Simulation summary

RPA+ on r²SCAN's orbitals gives a Schottky vacancy pair in rock-salt RbF an E_f (infinitely separated, fully charged defects) of 2.33 eV. DFT (PBEsol) gives rhombohedral BiLi2CsBr6 in R-3 (remark: without LO-TO splitting) a highest phonon wavenumber at q = 0 (without LO–TO splitting) of 256 cm^-1. r2SCAN meta-GGA predicts that the (121) surface of TaNb4 in I4/m (ending in TaNb4 over TaNb4) has an outward displacement of the outermost Nb atoms relative to the slab centre of -0.10 Å and an outward displacement of the outermost Ta atoms relative to the slab centre of -0.17 Å. HSE06 + SOC gives tetragonal Sn2RuNiTa2 in I-42d a Seebeck coefficient S (undoped, DOS scattering, 900 K) of -191 μV/K.